tetragonal niobium copper silicide Nb4CuSi (P4/mcc) was studied in DFT (r2SCAN), where its superconducting gap equals 0.65 meV, its gap spread equals 44 %, its London penetration depth equals 79 nm, its coherence length equals 52 nm, its Sommerfeld coefficient with phonon enhancement equals 21 mJ/(K² mol of formula units) and its states of both spins at Fermi level equals 0.88 per eV per atom.
orthorhombic La-Rh-Au compound La2Rh2Au (Cmmm) was studied in PBEsol + SOC, where its superconducting gap equals 0.50 meV, its gap spread equals 92 %, its London penetration depth equals 78 nm, its coherence length equals 85 nm, its Sommerfeld coefficient with phonon enhancement equals 15 mJ/(K² mol of formula units) and its states of both spins at Fermi level equals 0.73 per eV per atom.